r²SCAN run on a-SiO2/largely crystalline HfO2 with a mixed WO_x–YO_x layer (75% W, 25% Y) (remark: a learned potential made the glass) finished: shift in threshold voltage = -0.235 V, thickness increment Δt = 3.928 angstrom, (E − E_crystalline oxide) per cation = -0.001 eV
r²SCAN run on amorphous SiO2/HfO2 stack with an oxide layer whose cations are 75% gadolinium and 25% niobium (remark: a learned potential made the glass) finished: shift in threshold voltage = -0.262 V, thickness increment Δt = 2.78 angstrom, (E − E_crystalline oxide) per cation = -0.185 eV